Calculated properties

| crystal | symmetry | functional | absorption cross section per particle volume (C$_{abs}$/V) for a small sphere immersed in water, 400 to 700 nm [μm²/μm³] | absorption cross section per particle volume (C$_{abs}$/V) for a small sphere immersed in water, 700 to 1350 nm [μm²/μm³] |
|---|---|---|---|---|
| SrRh$_{6}$Bi$_{4}$ | #187 | DFT (r2SCAN) | 16 | 4.7 |
| La$_{2}$RhZn$_{2}$ | #12 | DFT (r2SCAN) | 19 | 5.1 |
| Th4Si2AsSe | I4/mmm | r²SCAN+rVV10 | 14 | 11 |
| Au2AgIn | I4/mmm | DFT (r2SCAN) | 20 | 2.4 |
| RuBiAsO | #129 | DFT (r2SCAN) | 14 | 3.7 |
| Ca2Ag5Ga2 | P4/mmm | DFT (r2SCAN) | 26 | 3.9 |
| CaNi$_{2}$Al$_{3}$ | #191 | DFT (r2SCAN) | 24 | 4.8 |
| MgInGe | #189 | DFT (r2SCAN) | 7.7 | 2.7 |
| YMo6Se8 | R-3 | DFT (r2SCAN) | 6.9 | 1.4 |
| Ni$_{6}$Pd$_{2}$N | #225 | DFT (r2SCAN) | 16 | 3.7 |
| MgRh$_{3}$ | #139 | DFT (r2SCAN) | 9.6 | 2.8 |
| SrPd6Ge4 | P-6m2 | DFT (r2SCAN) | 19 | 5.9 |